AuAg2AsS4 (P-42m)
functional: DFT-PBEsol
volume of the unit cell: 174.5 Å³
number of formula units Z: 1
volume per atom: 21.81 Å³

orthorhombic Sr4H4I3Cl (Pmm2, orthorhombic)
functional: r2SCAN+rVV10
volume of the unit cell (Z = 1): 289.2 Å³
volume per atom: 24.10 Å³

2H-molybdenum(IV) selenide (P63/mmc, hexagonal)
functional: r2SCAN+rVV10
volume of the unit cell: 125.4 Å³
number of formula units Z: 2

hexagonal BaCu2Zn3 (P6/mmm, hexagonal)
functional: r2SCAN+rVV10
volume of the unit cell (Z = 1): 109.0 Å³

high-pressure delta-divanadium pentoxide
functional: optB88-vdW
volume of the unit cell (Z = 4): 290.7 Å³
volume per atom: 10.38 Å³

tetragonal PdNi8 (I4/mmm, tetragonal)
functional: PET-OMat-S (machine-learned potential)
volume of the unit cell (Z = 2): 203.9 Å³

rhombohedral Na3Fe(SO4)3 (R-3, rhombohedral)
functional: r2SCAN+U
volume of the unit cell (hexagonal axes): 1415 Å³
number of formula units Z: 6

orthorhombic Ba2AgPd3Zn4 (C222, orthorhombic)
functional: DFT-r2SCAN
volume of the unit cell: 430.4 Å³
number of formula units Z: 2
volume per atom: 21.52 Å³

cubic TiFeCoAl (F-43m, cubic)
functional: vdW-DF2
volume of the unit cell: 204.5 Å³
number of atoms in the cell: 16
volume per atom: 12.78 Å³

monoclinic Ca2LuWO6 (C2/m, monoclinic)
functional: r2SCAN+D3(BJ)-ATM
volume of the unit cell (20 atoms): 254.2 Å³

cubic Rb2LiHgF6 (Fm-3m, cubic)
functional: DFT-PBEsol
volume of the unit cell: 606.9 Å³
number of atoms in the cell: 40
volume per atom: 15.17 Å³

MoO3-II (P21/m)
functional: DFT (LDA)
volume of the unit cell (Z = 2): 94.72 Å³